DFT results

TiSTe [P-3m1] (-4.5% biaxial strain in the (0001) plane) was studied in HSE06 hybrid DFT, where its density of states within about 0.2 eV of the Fermi level equals 0.369 states/eV per atom. The point defect P_Si in SiC [P3m1] (site 1b at 1/3 2/3 0.6) was studied in r²SCAN with HSE06 band edges, where its transition level below conduction band (+1/0) equals 0.05 eV. Experimentally, SiC (4H, P63mc) has a defect level below the conduction band of 93 meV, or 0.093 eV (for P, donor).